Q: What does r²SCAN give for Ti2SnN (R-3m)?
A: The conventional cell volume (hexagonal axes) is 176.2 Å³ and the number of formula units Z is 3.

Task: estimate the r²SCAN result for Ga₆P₅N (Cm).
Answer: conventional cell volume 447.6 Å³, number of formula units Z 2 and volume per atom 18.65 Å³

Q: What does r²SCAN give for vacancy-ordered double perovskite K₂PtBr₆?
A: The conventional cell volume (36 atoms) is 1119 Å³ and the volume per atom is 31.07 Å³.

Q: What does PBE give for HfSi₃C₄ (P3m1)?
A: The conventional cell volume is 90.64 Å³ and the number of atoms in the cell is 8.

Q: What does PET-OMat-S (machine-learned potential) give for Mo (Im-3m)?
A: The conventional cell volume is 31.57 Å³ and the number of atoms in the cell is 2.

Task: estimate the WC result for ZnGaAlO4 (Imma).
Answer: conventional cell volume 281.0 Å³, number of formula units Z 4 and volume per atom 10.03 Å³

Q: What does r2SCAN+U give for the sodium nickel oxide Na₂Ni₇O₁₄ (P-1)?
A: The conventional cell volume is 267.3 Å³ and the number of atoms in the cell is 23.

Q: What does vdW-DF3-opt1 give for C8H24Ga2N2 (P21/c)?
A: The conventional cell volume (Z = 2) is 615.6 Å³ and the volume per atom is 8.550 Å³.

Q: What does r²SCAN give for the W-Mo compound W₂Mo (P4/mmm)?
A: The conventional cell volume (6 atoms) is 94.86 Å³.

Q: What does vdW-DF-C09 give for ZrSnPtSe6 (Cm)?
A: The conventional cell volume is 431.8 Å³, the number of formula units Z is 2 and the volume per atom is 23.99 Å³.

Q: What does r²SCAN give for the tungsten beryllium boride WBe₂B₂ (P-3m1)?
A: The conventional cell volume is 45.40 Å³ and the number of formula units Z is 1.

Task: estimate the PET-OMAD-S (machine-learned potential) result for In2AlSb3 (I-4m2).
Answer: conventional cell volume 391.4 Å³, number of atoms in the cell 12 and volume per atom 32.62 Å³

Q: What does r²SCAN give for the W-Nb compound WNb (Pm-3m)?
A: The conventional cell volume is 33.73 Å³ and the number of atoms in the cell is 2.

Q: What does PET-OMat-S (machine-learned potential) give for CaSnSSe (Pmm2)?
A: The conventional cell volume is 104.5 Å³ and the number of atoms in the cell is 4.

Task: estimate the r2SCAN+rVV10 result for Be₄PoSe₃ (I-42m).
Answer: conventional cell volume (Z = 2) 301.4 Å³ and volume per atom 18.84 Å³

Q: What does PBEsol give for CaAl2Po4 (I422)?
A: The conventional cell volume is 458.0 Å³ and the number of atoms in the cell is 14.